Computed values

crystal	symmetry	case	theory	result
rhombohedral Mn₈V₇Si	R-3m	-	DFT (r2SCAN)	volume per atom 13.1 Å³/atom
Ba3HfTi2O9	P-3m1	holes	HSE06 + SOC	Seebeck coefficient (1e+18 cm⁻³ doping, 600 K) 811 μV K⁻¹; Seebeck coefficient (1e+19 cm⁻³ doping, 600 K) 613 μV K⁻¹; Seebeck coefficient (1e+20 cm⁻³ doping, 600 K) 415 μV K⁻¹; Seebeck coefficient (1e+21 cm⁻³ doping, 600 K) 218 μV K⁻¹